DFT results

Mn$_{0.133}$Al$_{0.867}$Sb [F-43m], random solid solution; r2SCAN+rVV10; formation energy: -0.17 eV/atom
FeV [Pm-3m], NSP calculation; DFT (r2SCAN); formation energy: 0.15 eV/atom
TiCd [P4/nmm]; DFT (r2SCAN); formation energy: -0.07 eV/atom
BiAs2PS6 [Pm]; rVV10; formation energy: -0.25 eV/atom
WRu2Si [P4/mmm]; RPA@r2SCAN; formation energy: -0.31 eV/atom
Mg$_{3}$Y$_{3}$C [Fd-3m]; DFT (r2SCAN); formation energy: -0.22 eV/atom
V$_{2}$CeO$_{5}$ [Cmcm]; r2SCAN+U; formation energy: -2.93 eV/atom
Pt$_{3}$TiSc$_{2}$ [Immm]; DFT (r2SCAN); formation energy: -1.23 eV/atom
AlMnBiO$_{5}$ [Pbam]; r2SCAN+U; formation energy: -2.20 eV/atom
NbNF$_{2}$ [Pmc2$_{1}$]; DFT (r2SCAN); formation energy: -2.39 eV/atom
CoFeSrP$_{2}$ [I-4m2]; DFT (LDA) (remark: doubtful: it includes the strain energy of another functional's geometry); formation energy: -1.00 eV/atom
C12H12Fe2O8S2 [P-1]; r2SCAN+rVV10; formation energy: -0.45 eV/atom
Y6Sc2Ag [P42/mnm]; DFT (r2SCAN); formation energy: 0.03 eV/atom
ZnSrO$_{2}$ [R-3m]; vdW-DF2; formation energy: -2.43 eV/atom
OsYNaH$_{6}$ [F-43m]; r2SCAN+rVV10+SOC; formation energy: -0.59 eV/atom
SnSi$_{5}$ [P2/c]; WC (remark: doubtful: it includes the strain energy of another functional's geometry); formation energy: 0.08 eV/atom